According to DFT (r2SCAN), CrNiPt2 (P4/mmm) has a total spin moment per formula unit of 3.89 μB.